Calculated properties

When RbSe₃Tl (Cmc2₁) is calculated with r2SCAN+rVV10 shifted to the HSE06 gap, the calculated onset above band gap is 0.15 eV, the onset of direct absorption at 10 per μm is 1.86 eV, the direct absorption at 589 nm is 13 per μm and the efficiency of an ideal solar cell 0.5 μm thick by direct absorption is 28.4 %. We ran DFT-r2SCAN on 99Ru Mössbauer spectroscopy of Ru₂TaYb (P4/mmm) and found that its isomer shift against Ru metal (Ru) is -0.09 mm/s, its quadrupole coupling (Ru) is 0.17 mm/s, its field gradient Vzz (Ru) is 2.16 ×10²¹ V/m² and its field gradient's asymmetry (Ru) is 0.00.